Simulation summary

r2SCAN meta-GGA run on L12 YPt3 finished: nearest neighbours (Y–Pt) = 2.90 Å